{"formula": "orthorhombic CaFeAmO4", "sg": "Cmc21", "xc": "HSE", "computed band gap [eV]": 2.80}
{"formula": "cubic InSb(110)/cubic Mg2Sn(110) stack", "xc": "r2SCAN+rVV10 with HSE06 band edges", "valence band lineup (InSb measured from Mg2Sn) [eV]": -0.524, "conduction band lineup (InSb measured from Mg2Sn) [eV]": -0.476}
{"formula": "Ti2TaCo3", "sg": "P4/mmm", "xc": "r²SCAN", "density of states at the Fermi energy [per eV per atom]": 0.62}
{"formula": "orthorhombic Mg3AgGa4", "sg": "Immm", "xc": "r²SCAN", "real part of the dielectric constant at a wavelength of 633 nm": -20, "ε″(633 nm)": 25}